Within r²SCAN, TaInS2 (P-6m2) (+2.4% uniaxial strain along [0001]) (remark: doubtful: two programs disagree under PBEsol) is found to have a phonon-induced electrical resistivity parallel to the basal plane at 300 K of 36.86 μΩ·cm and a λep of 0.626.
RuPt2AgAl2 (P-4m2, #115) was studied in r²SCAN, where its phonon-induced electrical resistivity parallel to the basal plane at 300 K equals 20.95 μΩ·cm, its phonon-limited resistivity along the c axis at 300 K equals 67.11 μΩ·cm, its λep equals 0.236 and its electronic mean free path at T = 300 K equals 7.590 nm.
Within r²SCAN, Ag3CuAl2 (P3m1, #156) is found to have a phonon-induced electrical resistivity parallel to the basal plane at 300 K of 10.46 μΩ·cm, a λep of 0.363 and an electronic mean free path at T = 300 K of 13.47 nm.
Within r²SCAN, TiAg2In4 (P4/mmm, #123) is found to have a phonon-induced electrical resistivity parallel to the basal plane at 300 K of 20.41 μΩ·cm, a phonon-limited resistivity along the c axis at 300 K of 36.70 μΩ·cm, a λep of 0.422 and an electronic mean free path at T = 300 K of 8.192 nm.